compound & space group & functional & formation energy from the elements [eV per atom] \\
\hline
Al3Ni2La & Cmcm & r2SCAN & -0.65 \\
ZnAu6Ba & R-3m & r2SCAN & -0.36 \\
PdIr2Ti3 & P4/mmm & SevenNet-0 (machine-learned potential) & -0.81 \\
RhBeRbSe3 & Cmcm & r2SCAN & -0.85 \\